Computed values

r2SCAN run on TiAuZn in P-62m finished: real permittivity ε′ at 633 nm = -3.5, imaginary part of the dielectric constant at a wavelength of 633 nm = 26
r2SCAN run on W3Ni2Ir2 in Cmmm finished: real permittivity ε′ at 633 nm = -0.71, imaginary part of the dielectric constant at a wavelength of 633 nm = 34